Computed values

Calculations on yttrium iridium oxide (Y2IrO6) (P2_1/c) with r²SCAN yield a Pugh's ductility index (B/G) of 1.70, a longitudinal wave speed cL of 4.28 km/s, a transverse speed of sound of 2.46 km/s, an average speed of sound of 2.73 km/s, a Debye temp. of 345 K and a minimum phonon thermal conductivity of 0.92 W m-1 K-1. With r2SCAN+rVV10, we obtain for ScPd3(111) deposited on Sr3V2O8(0001) (remark: this method failed a lab check: work of separation) an interface separation energy of 1.11 J m-2. With r²SCAN, we obtain for the Sr5Si3/Si(001) interface, with interfacial Au a specific interfacial energy of -0.05 J m-2. With r2SCAN+rVV10, we obtain for SiC(11−20) (4H type) covered by Cu(001) an interfacial separation of 1.75 Å. With r2SCAN+U, we obtain for NH4NaNi3(P2O7)2·2H2O (C2/c) a mh* along b of 16 m_e and a c-axis hole effective mass of 23 m_e. Calculations on MgZr6Zn5 intermetallic (Immm) with r²SCAN yield a R at λ = 450 nm of 56 %, a R at λ = 550 nm of 57 %, a R at λ = 633 nm of 57 % and a R at λ = 650 nm of 56 %. Calculations on the (0001) surface of KYO2 (R-3m) (ending in half a plane of K over O) with r²SCAN (remark: The ionisation energy lies outside the usual range, so it may be wrong) yield a mean tensile surface stress (τ11 + τ22)/2 of -0.1 N/m. Calculations on the (10-10) facet of scandium copper germanide (ScCuGe) (P-62m) (Cu-terminated, with Ge beneath) with r²SCAN yield a vacuum work function of 4.4 eV. With r²SCAN, we obtain for HfCuSn2 intermetallic (P4/nmm) a λ_dip (reflectance) of 460 nm and a reflectivity at the dip of 51 %. With r2SCAN+U, we obtain for CaLaFe2O6 (P21/m) a mean Bader atomic volume of calcium of 11.8 Å3, a mean Bader atomic volume of lanthanum of 16.8 Å3, a mean Bader atomic volume of iron of 7.0 Å3 and a mean Bader atomic volume of oxygen of 12.1 Å3. With TM, we obtain for silver calcium phosphide (Ag4CaP2) (R-3m) an average DOS within approximately ±0.2 eV of the Fermi level of 0.105 states/eV per atom. Calculations on Ir7Pt intermetallic (Fm-3m) with r²SCAN yield an occupation n_5d per Ir atom of 7.8, a DOS-weighted average of E − EF over occupied Ir 5d states of -3.89 eV, an occupation n_5d per Pt atom of 8.7 and a DOS-weighted average of E − EF over occupied Pt 5d states of -4.75 eV.